Task: estimate the HSE result for the (N_O–Hᵢ) defect complex in MgO [Fm-3m, #225].
Answer: donor level (0/+1) above E_v 0.78 eV, donor level (0/+1) below E_c 5.76 eV, transition level (-2/0) above E_v 6.28 eV and transition level (-2/0) below E_c 0.26 eV

Q: What does r2SCAN+rVV10 give for Zn(0001) deposited on TaC(001)?
A: The interfacial work of separation is 1.38 J/m2, the interfacial work of adhesion (bounded above by 2γ of the metal) is 1.15 J/m2, the contact angle θ is 0 deg and the interfacial distance is 2.58 angstrom.

Task: estimate the r2SCAN+rVV10 result for CaSnS₂ [P2₁/m, #11] (temp. 300 K).
Answer: κ_L ∥ a (within one 100 nm grain) 1.9 W/(m·K), b-axis lattice thermal conductivity of a single 100 nm grain 2.5 W/(m·K) and lattice thermal conductivity along the c axis within a single 100 nm grain 0.91 W/(m·K)

Q: What does r²SCAN give for Ca₃NiAl₃Sn₂ [P-62m, #189]?
A: The elastic shear modulus is 43.6 GPa, the modulus of elasticity is 106 GPa, the Poisson's ratio (μ) is 0.21, the ρ_calc is 4.13 g cm⁻³, the bulk modulus is 60.9 GPa and the elastic anisotropy index Aᵁ is 0.30.